First-principles data

According to DFT (r2SCAN), FeMn3W2 (P63/mmc) has a shear modulus G of 130 GPa, a Young modulus of 313 GPa, a Poisson coefficient of 0.21, a theoretical density of 12.5 g/cm3, an incompressibility K of 177 GPa and a universal anisotropic index of 0.03. According to r2SCAN+rVV10, Mn3K2Po4 (Ibam) has a shear modulus G of 9 GPa and a Young modulus of 24 GPa.